crystal	symmetry	case	theory	computed E_g (direct) [eV]
B4P2AsSb	R3m	(11-20) surface, 6.7 Å film	HSE	1.396
PbSnTe2	Amm2	-	rVV10	0.672
tetragonal Cs2SeF2Cl4	I4/mmm, no. 139	+2.25% uniaxial strain along [110], other dimensions held	r²SCAN	3.069
Ga3P2As	P-4m2	on the lattice of In3P2As	HSE	0.335
hexagonal Ca3STe2(10-10) surface	P63/mmc, no. 194	3.7 Å film	HSE	1.416
AlBN2	R3m	at 20 GPa	LDA	3.717
perovskite potassium magnesium trifluoride	-	-	HSEsol	9.861
orthorhombic Sc2S2Te	Immm, no. 71	+4.5% biaxial strain in the (100) plane, other dimensions held	evGW0@PBEsol	2.847